r²SCAN+rVV10 predicts that amorphous SiMgON (28.3 at.% Si, 12.1 at.% Mg, 41.1 at.% O and 18.5 at.% N) (remark: a learned potential made the glass) has a Cahill-Pohl minimum thermal conductivity at 300 K of 1.3 W/m-K, a high-temperature limit of the Cahill-Pohl minimum thermal conductivity of 1.7 W/m-K, a longitudinal acoustic (LA) sound velocity v_LA of 7.46 km/s and a shear wave speed of 4.19 km/s.
r²SCAN+rVV10 gives a film of 1T'-MoTe2(001) on monoclinic V2O5(001) (remark: this method failed a lab check: work of separation) a work of separation per unit area of 0.43 J/m^2.
r²SCAN+rVV10 shifted to the HSE06 gap predicts that C26H22N4O10Zn2 (space group P-1) has a lowest photon energy with direct absorption coefficient α_dir ≥ 1 μm⁻¹ of 3.82 eV, a theoretical absorption onset relative to the band gap of 0.02 eV, a lowest photon energy with direct absorption coefficient α_dir ≥ 10 μm⁻¹ of 3.92 eV, a linear absorption coefficient (direct transitions, 589 nm) of 0.00 per μm and an ideal PCE at 0.5 μm absorber thickness (direct transitions only) of 0.2 %.
r²SCAN predicts that the Mössbauer signal from 151Eu nuclei in EuOsO4 (space group P-1, no. 2) has an average isomer shift relative to EuF3 of -1.5 mm/s.
r²SCAN predicts that the NiAu5In4(110) surface (space group C2/m, no. 12) (11.8 Å slab) has a work function Φ of 4.3 eV.
r²SCAN+rVV10 gives a film of hexagonal Ba4Ta2O9(0001) on tetragonal Cu2HgSiTe4(103) a work of separation per unit area of 0.61 J/m^2, a shortest nearest-neighbour distance across the interface of 1.62 Å and a dipole potential step across the interface of -2.26 eV.
PBEsol+U gives PdAs2O6 (space group P-31m, no. 162) a highest polar LO phonon frequency of 708 1/cm.
r²SCAN predicts that Sr2Rh2Cu3 (space group C2/m, no. 12) has a zz component of the Sr electric-field-gradient tensor in its principal axis system of -10.3 ×10²¹ V/m², an asymmetry parameter of the electric field gradient at Sr of 0.51, a modulus of the strontium nuclear quadrupole coupling e²Qq/h of 76.0 MHz, a max. NQR freq. (Sr) of 12.4 MHz, a zz component of the Rh electric-field-gradient tensor in its principal axis system of 8.14 ×10²¹ V/m² and an asymmetry parameter of the electric field gradient at Rh of 0.28.
HSE06 gives C11H13CuN5O4 (space group P-1) a theoretical band-gap energy of 3.1 eV.
r²SCAN shifted to the HSE06 gap gives SrCd2F6 (space group P-31m) a long-wavelength refractive index of 1.47, a high-frequency relative permittivity of 2.17, a n at 589 nm of 1.48, a zero-frequency electronic birefringence Δn(0) of 0.022, a double refraction for 589 nm light of 0.023 and an Abbe value of 76.
r²SCAN+rVV10 with HSE06 band edges gives Pnma SnS(100) on Pnma BaH2(001), fit 2 a valence band lineup (SnS measured from BaH2) of 1.27 eV and a conduction band lineup (SnS measured from BaH2) of -1.38 eV.
r²SCAN+rVV10 gives Sr5SnSe6 (space group C2/m, no. 12) a G-modulus of 29.4 GPa, an E of 73.2 GPa, a Poisson's ratio σ of 0.25, a theoretical density of 4.76 g/cc, a bulk modulus under hydrostatic loading of 47.9 GPa and a universal anisotropy of 1.0.
r²SCAN predicts that Sr2CaZn (space group P4/mmm, no. 123) has an occupation n_3d per Zn atom of 10 and a DOS-weighted average of E − E_F over occupied Zn 3d states of -7.11 eV.
r²SCAN predicts that YSc2Al (space group Immm, no. 71) has a bulk modulus B_0 of 61 GPa.
r²SCAN predicts that Sc6MgCu5 (space group Cmmm, no. 65) has an average Bader charge of Sc of 1.42 e, an average Bader charge of Mg of 1.11 e and an average Bader charge of Cu of -1.92 e.
r²SCAN predicts that a Mg_Ti center in anatase TiO2 (space group I4_1/amd, no. 141) has a transition level ε(0/2-) measured from the VBM of 0.26 eV.
r²SCAN predicts that Y6PdSe3S2 (space group C2/m, no. 12) has an ε_2^inter(0.5 eV) of 64, an ε_2^inter(0.75 eV) of 37, an ε_2^inter(1 eV) of 25, an ε_2^inter(1.25 eV) of 20, an ε_2^inter(1.5 eV) of 10 and an ε_2^inter(2 eV) of 5.6.
r²SCAN with HSE06 band edges gives a Vac_O center in Ba3(VO)2(PO4)4 (space group P-1, no. 2) (2i site at (0.47, 0.02, 0.19), in equilibrium with the host's decomposition products) (remark: further charges may be stable) a formation energy with the Fermi level at midgap of 0.44 eV.
r²SCAN gives NiMn2N2 (space group C2/m, no. 12) a theoretical band-gap energy of 0.0 eV.
r²SCAN gives BaGd2PdO5 (space group P4/mbm) a G-modulus of 65.2 GPa, an E of 170 GPa, a Poisson's ratio σ of 0.30, a theoretical density of 8.25 g/cc, a bulk modulus under hydrostatic loading of 141 GPa and a universal anisotropy of 0.25.
HSE06 predicts that the (P_Te + V_Cd) complex in sphalerite-type CdTe (remark: the host may rearrange around P_Te–v_Cd(-1); P_Te–v_Cd can rearrange into a lower defect) has a magnetic moment (q = -1) of 0 μB.
r²SCAN with HSE06 band edges gives a N_O center in Bi2P4O13 (space group C2/c, no. 15) (reduced coordinates (0, 0.27, 0.25), position 4e) an unpaired electron number in the q = +1 state of 2, an unpaired electron number in the q = 0 state of 1 and an unpaired electron number in the q = -1 state of 0.00.
HSE06 gives Ge substituting for Ga (site 2 of 2) in ZnGa4Al5 (space group P-1) (1 in 20) a DOS within ~0.4 eV of E_F of 0.323 states/eV per atom.
r²SCAN predicts that NaAgNb6O16 (space group C2, no. 5) has an effective mass of electrons of 1.55 m0.
r²SCAN+rVV10 predicts that a film of orthorhombic Y4C5(100) on cubic CdSe(110) has a shortest nearest-neighbour distance across the interface of 2.34 Å and a dipole potential step across the interface of -1.17 eV.
r²SCAN gives MgCu4Al3 (space group P4/mmm, no. 123) a modulus of the copper nuclear quadrupole coupling e²Qq/h of 2.26 MHz and a max. NQR freq. (Cu) of 1.14 MHz.
r²SCAN gives BaPtAuIn (space group R3m, no. 160) a plasma frequency ω_p of 5.03 eV, a root-mean-square Fermi velocity of 7.32 ×10⁵ m/s, a bulk resistivity × electron mean free path of 16.0 ×10⁻¹⁶ Ω m², a lowest Drude plasma frequency of 2.61 eV, a highest plasma frequency ω_p in any direction of 5.87 eV and a best-axis ρλ of 12.3 ×10⁻¹⁶ Ω m².
r²SCAN shifted to the HSE06 gap with spin–orbit coupling predicts that BiGaO3 (space group Cm, no. 8) has a principal index of refraction at λ = 589 nm with vibration direction 15° from c of 2.22, a n (E ∥ b, λ = 589 nm) of 2.41 and an index of refraction at 589 nm along a principal axis tilted 18° from a of 2.41.
r²SCAN+rVV10 predicts that K2NaLuP2 (space group Ibam, no. 72) has an electron density-of-states effective mass of 1.2 m0, an effective conduction band density of states (300 K) of 3.2e+19 per cm³, a CB1–CB2 separation of 0.02 eV, a hole mass of 1.2 m0, a m_dh* of 2.3 m0 and an effective density of states at the valence band edge at 300 K of 9e+19 per cm³.
r²SCAN predicts that Ag4Au5Al (space group P4/mmm, no. 123) has an Ag 4d contribution to N(E_F) in states per eV per Ag atom of 0.040, an Au 5d contribution to N(E_F) in states per eV per Au atom of 0.073 and an Al 3p contribution to N(E_F) in states per eV per Al atom of 0.24.
r²SCAN gives ThOs2Ge2 (space group I4/mmm, no. 139) a V/N of 18 Å^3/atom.
r²SCAN gives SrCu2InS4 (space group I-42m, no. 121) an unscreened free-electron (Drude) plasma energy of 2.21 eV, a minimum principal-axis bare plasma energy ħω_p,min of 1.17 eV, a position of the lowest plasmon resonance of 1.01 eV, an optical transparency window width ΔE above the plasmon of 0.46 eV, a solar absorptance at zero transmittance of 76 % and a visible light transmittance of a 10 nm film of 67 %.